Compound & Symmetry & Case & Functional & Work of adhesion to Pt(111) by r2SCAN [J/m²] & Wetting ratio with Pt(111) by r2SCAN \\
\hline
PdHf$_3$O$_8$ & #3 & partner: Pt(111) & r2SCAN & 2.42 & 0.71 \\